ScInAl2N4 (P2/m) was studied in PET-OMat-S (machine-learned potential), where its volume of the conventional unit cell equals 82.57 Å³ and its number of formula units Z equals 1.

Within SOGGA, HfNb₄ (Fmmm) is found to have a volume of the conventional unit cell of 360.7 Å³ and a number of formula units Z of 4.

Within CHGNet 0.3.0+D3(BJ) (machine-learned potential), TiGeN₂O (Cc) is found to have a volume of the conventional unit cell of 300.1 Å³ and a number of atoms in the cell of 20.

indium vanadate (InVO₄) (I4₁/amd) was studied in r2SCAN+D3(BJ)-ATM, where its volume of the conventional unit cell (Z = 4) equals 291.7 Å³ and its volume per atom equals 12.15 Å³.

Pb2CuFeO3S (P4/nmm) was studied in MACE-MPA-0 (machine-learned potential), where its volume of the conventional unit cell equals 256.7 Å³, its number of formula units Z equals 2 and its volume per atom equals 16.05 Å³.

Within DFT-r2SCAN, NbMoCN (P6̄m2) is found to have a volume of the conventional unit cell (Z = 2) of 85.81 Å³ and a volume per atom of 10.73 Å³.

C₄H₆O₂ (Fdd2) was studied in MACE-MPA-0+D3(BJ) (machine-learned potential) (remark: doubtful: it relaxed to a cell whose proportions differ from the given one's by over 8%), where its volume of the conventional unit cell equals 943.2 Å³, its number of atoms in the cell equals 96 and its volume per atom equals 9.825 Å³.

Within DFT-PBEsol, Ti₃W₂ (R3̄m) is found to have a volume of the conventional unit cell (hexagonal axes, 15 atoms) of 238.5 Å³.

cubic potassium hexabromostannate (Fm3̄m) was studied in MACE-MPA-0 (machine-learned potential), where its volume of the conventional unit cell equals 1283 Å³ and its number of atoms in the cell equals 36.

La2PCl (R-3m) was studied in r2SCAN+rVV10, where its volume of the conventional unit cell (hexagonal axes) equals 319.8 Å³ and its number of atoms in the cell equals 12.

ScZr₂Sn (Cmcm) was studied in DFT-r2SCAN, where its volume of the conventional unit cell equals 357.9 Å³, its number of atoms in the cell equals 16 and its volume per atom equals 22.37 Å³.

Within DFT-r2SCAN, BeZn₂SeTeS (Cm) is found to have a volume of the conventional unit cell of 517.8 Å³ and a number of formula units Z of 4.

LuMn2Si2 (I4/mmm) was studied in DFT-PBEsol, where its volume of the conventional unit cell equals 146.1 Å³, its number of formula units Z equals 2 and its volume per atom equals 14.61 Å³.

Within DFT-PBEsol, ilmenite cadmium metastannate (R3̄) is found to have a volume of the conventional unit cell (hexagonal axes, 30 atoms) of 391.9 Å³.

lanthanum oxide (La₂O₃) (Pnma) was studied in DFT-PBE, where its volume of the conventional unit cell (Z = 4) equals 323.4 Å³.

NaLaRu₂O₆ (Imm2) was studied in DFT-PBEsol (remark: doubtful), where its volume of the conventional unit cell (Z = 2) equals 229.0 Å³ and its volume per atom equals 11.45 Å³.